DFT results

Crystal	Space group	System	Functional	Remark	Result	measured
Ti3AlC4	Pm-3m, no. 221	-	DFT-r2SCAN	-	Ti 3d PDOS at EF (states/eV/Ti atom) 0.27; Al 3p PDOS at EF (states/eV/Al atom) 0.058; C 2p PDOS at EF (states/eV/C atom) 0.45	-
BaSrZnP2	Cmc21	-	r2SCAN + spin-orbit coupling	The undoped crystal's own electrons and holes change the coefficient by 10 μV/K or more up to 10¹⁸ per cm³ at 900 K, and the second set's often at heavier doping and lower temperature too. Those values hang on the gap, and on giving electrons and holes the same relaxation time. r2SCAN usually makes a gap too narrow. HSE06 gives these bands a gap of 1.28 eV	Seebeck coefficient along a at zero doping and T = 600 K -301 uV/K; Seebeck coefficient along a at zero doping and T = 900 K -267 uV/K; intrinsic b-axis thermopower at 600 K 139 uV/K; intrinsic b-axis thermopower at 900 K 99 uV/K; thermoelectric power of the undoped crystal parallel to the c axis at 600 K -118 uV/K	-
C16H10N2O3	P-1, no. 2	-	r2SCAN+rVV10	-	E_hull 252 meV atom⁻¹; cohesive energy Ec 5.45 eV atom⁻¹; mass density 1.55 g/cm³	-
AlVMoO7	Pnma, no. 62	free carriers (electrons)	r2SCAN + spin-orbit coupling	-	Seebeck coefficient α for a doping density of 1e+18/cm³ at room temperature -726 uV/K; Seebeck coefficient α for a doping density of 1e+19/cm³ at room temperature -527 uV/K; Seebeck coefficient α for a doping density of 1e+20/cm³ at room temperature -328 uV/K; Seebeck coefficient α for a doping density of 1e+21/cm³ at room temperature -117 uV/K	-
ordered In0.5Ga0.5As	P3m1, no. 156	3 + 3 superlattice	MACE-MPA-0+D3(BJ) (machine-learned potential)	-	V/N 25.9 Å³ per atom	-
Fe3Al	Fm-3m	-	MS2	-	elastic constant C33 258 GPa; elastic constant C44 178 GPa; elastic constant C66 178 GPa	C44 124.8 GPa (DO3)
Ag2Al	Cm, no. 8	-	DFT-r2SCAN	-	R at λ = 450 nm 65 %; R at λ = 550 nm 68 %; R at λ = 633 nm 66 %; R at λ = 650 nm 66 %	-
RaGaSiH	P3m1, no. 156	-	DFT-r2SCAN	-	temperature coefficient of the conduction band edge at room temperature (fixed lattice) -0.12 meV/K; fixed-lattice zero-point renormalisation of the conduction band edge -23 meV; phonon-induced CBM shift at room temperature in a fixed cell -49 meV	-
LaAgOS	P4/nmm, no. 129	La vacancy defect (Vac_La), in the growth that favours it most	r2SCAN with HSE06 band edges	The perfect crystal gains by a distortion that a defect or a carrier set off in another calculation, so it is probably unstable at 0 K, and these numbers are for the undistorted form	E_form (EF at midgap) 2.97 eV	-
CoNi2Cu2Al5	P4mm, no. 99	-	DFT-HSE06	doubtful	spin polarization P close to the Fermi level -2.99 %	-
ordered Zr0.25Ti0.75Si	Pm, no. 6	-	DFT-r2SCAN	-	second-order elastic constant C46 -3.2 GPa	-
K4GeSe4	P-43n, no. 218	Se vacancy defect (Vac_Se), site 24i at 0.1 0.35 0.61	r2SCAN+rVV10 with HSE06 band edges	further charges may be stable	trap level Et − Ev (+1/+2) 0.53 eV; trap depth Ec − Et (+1/+2) 2.70 eV; trap level Et − Ev (0/+1) 1.12 eV; trap depth Ec − Et (0/+1) 2.11 eV	-
Pd4Cu3Al2	P-3m1, no. 164	-	DFT-r2SCAN	-	principal EFG component Vzz at the Al site 0.83 ×10²¹ V/m²; Al quadrupolar asymmetry parameter ηQ 0.00; Al quadrupolar coupling magnitude 2.95 MHz; frequency of the uppermost Al NQR line 0.886 MHz	-
SrSe2O5	P-1, no. 2	at 300 K	DFT-r2SCAN	-	median phonon MFP for thermal transport 19 nm; median velocity of the phonons responsible for heat conduction 2.0 km s⁻¹; κ-weighted median phonon relaxation time 8.3 ps	-
Ag5MgSbO6	P-31c, no. 163	at 300 K	DFT-r2SCAN	-	κL along a in a single 100 nm grain 1.6 W m-1 K-1; single-grain lattice thermal conductivity κl (b axis, 100 nm grain) 1.6 W m-1 K-1; lattice thermal conductivity κL of an individual 100 nm crystallite along the c axis 2.7 W m-1 K-1	-
Sr3Al3NbSi2O14	P321, no. 150	temperature: 300, mass of: Sr, mass: 40.1	Boltzmann equation in the hybrid HSE06, with Sr's mass set to 40.1	-	relative coherence contribution to the lattice thermal conductivity at room temperature (BTE, HSE06, mass of one element modified) 24.01 %; proportion of heat-carrying phonon scattering due to 4-phonon interactions at room temperature (Peierls-Boltzmann equation, HSE06 hybrid functional, one element assigned a different mass) 13.1 %; MFP above which phonons carry half of the heat at room temperature (HSE06 Boltzmann transport, mass of one element altered) 7.7 nm; a-axis lattice thermal conductivity at room temperature (BTE, HSE06, atomic mass of one element modified) 2.51 W m-1 K-1; κph,b (300 K, HSE06 BTE, modified mass for one atomic species) 2.51 W m-1 K-1; lattice thermal conductivity along the c axis at room temperature (BTE, HSE06) with the atomic mass of one element altered 3.47 W m-1 K-1	-